First-principles data

At the GGA-PBEsol level, a neutral Pt-on-Zn antisite in YPt2Zn [P4/mmm] (32-atom cell) shows a N(E) within ~0.4 eV of E_F of 0.269 states/eV per atom.
According to r²SCAN, tetragonal V2Ru4GaSi [P42/mmc] has a N(E) within ~0.4 eV of E_F of 0.575 states/eV per atom, a degree of spin polarisation around E_F of 33.58 %, a maximum spin magnetic moment on a single atom of 0.509 Bohr magnetons and a ΔE_mix vs. P42/mmc VRu2Ga and P42/mmc VRu2Si of -9.725 meV atom⁻¹.
At the WC level, cubic LiMgYAg [F-43m] (1 + 1 superlattice) shows a N(E) within ~0.4 eV of E_F of 0.839 states/eV per atom.
At the GAM level, Ta_Y in cubic YPd7 [Fm-3m] (1 in 4) (remark: doubtful) shows a N(E) within ~0.4 eV of E_F of 1.094 states/eV per atom.
According to HISS, Rh2CoAl4 [P4/mmm] has a N(E) within ~0.4 eV of E_F of 0.267 states/eV per atom.
According to r²SCAN, tetragonal HfTiGe [P4/nmm] has a N(E) within ~0.4 eV of E_F of 0.723 states/eV per atom.
According to GGA-PBEsol, neutral V_Cu in cubic Pd7Cu [Fm-3m] (32-atom cell) (remark: doubtful) has a N(E) within ~0.4 eV of E_F of 1.396 states/eV per atom.
According to HISS, S_As (site 6 of 8) in monoclinic InAl3B4As8 [Cm] (1 in 24) has a N(E) within ~0.4 eV of E_F of 0.070 states/eV per atom.
At the r²SCAN level, LiCu2Pd2In [P-4m2] (2 + 2 superlattice) shows a N(E) within ~0.4 eV of E_F of 0.353 states/eV per atom.
At the GGA-PBEsol level, rhombohedral B13P2 [R-3m] shows a N(E) within ~0.4 eV of E_F of 0.205 states/eV per atom.
At the HISS level, monoclinic La4RhIn [C2/c] shows a N(E) within ~0.4 eV of E_F of 0.757 states/eV per atom.
According to r²SCAN, tetragonal Y2CuNi3Ge4 [P-4m2] has a N(E) within ~0.4 eV of E_F of 0.423 states/eV per atom.
At the GGA-PBEsol level, monoclinic Ta4CrRh [P2/m] shows a N(E) within ~0.4 eV of E_F of 0.666 states/eV per atom.
At the GGA-PBEsol level, orthorhombic PtAuCuIn [F222] shows a N(E) within ~0.4 eV of E_F of 0.310 states/eV per atom.
At the HSE level, Sc substituting for Ti (site 2 of 2) in Ti4InC2P [P-6m2] (1 in 16) shows a N(E) within ~0.4 eV of E_F of 0.367 states/eV per atom.
At the r²SCAN level, hexagonal Sr2PdGa3 [P-6m2] shows a N(E) within ~0.4 eV of E_F of 0.553 states/eV per atom.
At the HSE level, HfZr4N5 [I4/mmm] shows a N(E) within ~0.4 eV of E_F of 0.269 states/eV per atom.
At the GGA-PBEsol level, Ti_Nb in cubic triniobium tin (1 in 24) (remark: doubtful: the cells may differ in a second way, such as a distortion that only some of them made, so their differences needn't come from the stated change) shows a N(E) within ~0.4 eV of E_F of 1.170 states/eV per atom.
According to M11-L, neutral V_Ge (next to 3 Ni and 6 Ti) in trigonal TiNiGe [P31m] (27-atom cell) has a N(E) within ~0.4 eV of E_F of 0.775 states/eV per atom.
At the DFT-LDA level, orthorhombic Nb3HfO8 [Pmmm] (+2% uniaxial strain along [100]) shows a N(E) within ~0.4 eV of E_F of 0.518 states/eV per atom.
At the BEEF-vdW level, orthorhombic Ru4NiPdAl4 [Amm2] shows a N(E) within ~0.4 eV of E_F of 1.070 states/eV per atom.
At the r²SCAN+SOC level, neutral V_C (site 1 of 2) in rhombohedral Ti5Ru2C3 [R-3m] (40-atom cell) shows a N(E) within ~0.4 eV of E_F of 0.555 states/eV per atom.
At the GGA-PBEsol level, neutral H_i in orthorhombic ordered Hf0.5Ti0.5Si2 [Pmma] (48-atom cell) shows a N(E) within ~0.4 eV of E_F of 0.295 states/eV per atom.
According to r²SCAN, neutral Al_Hf in hexagonal Hf3RhCoCuAl3 [P-6] (27-atom cell) has a N(E) within ~0.4 eV of E_F of 0.405 states/eV per atom.